First-principles data

Within DFT-LDA, WMoO6 [P21/m] is found to have a volume of the conventional unit cell (16 atoms) of 189.8 Å³.
Within DFT (PBEsol), In$_8$Au$_2$Ir$_2$CaSr$_3$ [Cm] is found to have a unit cell volume (32 atoms) of 760.0 Å³ and a volume per atom of 23.75 Å³.
zincblende GaSb was studied in PET-OMAD-S (machine-learned potential), where its volume of the unit cell (8 atoms) equals 228.1 Å³.
Within r2SCAN meta-GGA, CaLi$_2$GeO$_4$ [I-42m] is found to have a cell volume V of 172.8 Å³ and a number of atoms in the cell of 16.
Within DFT (PBE), La$_2$CN$_3$Cl [Cmmm] is found to have a volume of the conventional unit cell (Z = 4) of 517.4 Å³.
Within DFT (PBEsol), InAlO3 [P63/mmc] is found to have a unit cell volume (Z = 2) of 109.3 Å³ and a volume per atom of 10.93 Å³.
Within MACE-MPA-0 (machine-learned potential), CaCrF6 [R-3m] is found to have a conventional cell volume (hexagonal axes) of 302.9 Å³, a number of formula units Z of 3 and a volume per atom of 12.62 Å³.
Within r2SCAN+rVV10, ZnHgGeS$_4$ [I-4] is found to have a conventional cell volume of 307.4 Å³ and a number of atoms in the cell of 14.
Within DFT-LDA, Al$_7$Cu [Fm-3m] is found to have a volume of the unit cell (32 atoms) of 480.9 Å³.
Within OFR2, HfPdGa [P-62m] is found to have a unit cell volume of 150.4 Å³, a number of formula units Z of 3 and a volume per atom of 16.71 Å³.
Within DFT (PBEsol), Sc3NbN4 [Pm-3m] is found to have a unit cell volume of 86.40 Å³ and a number of atoms in the cell of 8.
Pd$_3$HgTe$_4$ [P-3m1] was studied in r2SCAN+rVV10, where its unit cell volume (8 atoms) equals 191.5 Å³.
Ni$_2$PaLaSi$_2$ [P-3m1] was studied in r2SCAN meta-GGA, where its cell volume V (6 atoms) equals 114.4 Å³.
ideal β-cristobalite GeO$_2$ [Fd-3m] was studied in DFT (PBEsol), where its unit cell volume equals 500.4 Å³, its number of formula units Z equals 8 and its volume per atom equals 20.85 Å³.
Within DFT (PBEsol), Sn$_2$Ni$_3$Cu$_2$ [C2/m] is found to have a cell volume V of 215.7 Å³, a number of formula units Z of 2 and a volume per atom of 15.40 Å³.
Lu$_3$As$_2$Se [P-3m1] was studied in MS-B86bl (remark: doubtful: the cell isn't fully relaxed), where its unit-cell volume equals 135.4 Å³ and its number of atoms in the cell equals 6.
Within DFT (PBEsol), AlCuPt$_2$ [Fm-3m] is found to have a unit cell volume (16 atoms) of 218.0 Å³.
Within r2SCAN meta-GGA, Ti$_{10}$Ge$_5$N$_{18}$ [Cm] is found to have a conventional cell volume (Z = 2) of 709.5 Å³ and a volume per atom of 10.75 Å³.
Within DFT (PBEsol), Nb3WMo3 [R3m] is found to have a unit-cell volume (hexagonal axes) of 350.4 Å³, a number of formula units Z of 3 and a volume per atom of 16.69 Å³.
Within PET-OMat-S (machine-learned potential), Co6Ag [P-3m1] is found to have a unit-cell volume (14 atoms) of 166.8 Å³.
Within r2SCAN meta-GGA, Al$_4$Ga$_3$ZnY$_2$ [P-4m2] is found to have a unit-cell volume (Z = 1) of 188.6 Å³.
AlCoFe [P-3m1] was studied in r2SCAN meta-GGA, where its cell volume V (Z = 2) equals 68.64 Å³.
GeWO5 [P21] was studied in r2SCAN+rVV10, where its unit-cell volume equals 292.9 Å³, its number of atoms in the cell equals 28 and its volume per atom equals 10.46 Å³.
Within BEEF-vdW, Nb$_2$SiC [P6$_3$/mmc] is found to have a volume of the unit cell of 111.7 Å³, a number of atoms in the cell of 8 and a volume per atom of 13.96 Å³.